Computed values

| Compound | Symmetry | Functional | Remark | Result |
|---|---|---|---|---|
| Cs4InBr7 | C2 | r2SCAN+rVV10 | - | unit-cell volume (24 atoms) 1002 Å³; volume per atom 41.76 Å³ |
| InGaAs2 | P3m1 | PBE | - | cell volume 106.8 Å³; number of atoms in the cell 4 |
| SmTaC2 | R-3m | r²SCAN | - | cell volume V (hexagonal axes, Z = 3) 165.1 Å³ |
| ScInN2 | P4/mmm | PBEsol | - | cell volume V 48.40 Å³; number of formula units Z 1 |
| Ca3MoO6 | R-3 | r²SCAN | - | unit-cell volume (hexagonal axes) 827.4 Å³; number of formula units Z 6 |
| LiLuF4 | Pbcn | r²SCAN | - | conventional cell volume (Z = 4) 413.5 Å³; volume per atom 17.23 Å³ |
| CuAlSTe | P1 | PBEsol | doubtful: it relaxed to a cell whose proportions differ from the given one's by over 8% | volume of the conventional unit cell (16 atoms) 356.5 Å³ |
| TiAl2 | Fm-3m | r²SCAN | - | unit-cell volume (12 atoms) 237.3 Å³ |
| wurtzite GaN | P63mc | r²SCAN | - | volume of the unit cell (Z = 2) 45.73 Å³ |
| Pd5Ag3 | Cmmm | PBEsol | - | unit cell volume 244.1 Å³; number of formula units Z 2; volume per atom 15.26 Å³ |
| AgNi7 | P4/mmm | EAM (force field) | - | conventional cell volume (8 atoms) 94.50 Å³ |
| Lu3InN4 | I4/mmm | PET-OMAD-S (machine-learned potential) | - | unit cell volume (16 atoms) 203.4 Å³; volume per atom 12.71 Å³ |
| AuPd2In3 | P4/mmm | r2SCAN+SOC | - | unit cell volume (Z = 1) 109.4 Å³; volume per atom 18.23 Å³ |
| NbW3S8 | C2/m | r2SCAN+D3(BJ) | - | cell volume V (Z = 2) 439.2 Å³ |
| VMoN2 | P-6m2 | MACE-MPA-0 (machine-learned potential) | - | volume of the conventional unit cell (Z = 1) 37.58 Å³ |
| AgInSn | F-43m | r²SCAN | - | cell volume 310.2 Å³; number of atoms in the cell 12 |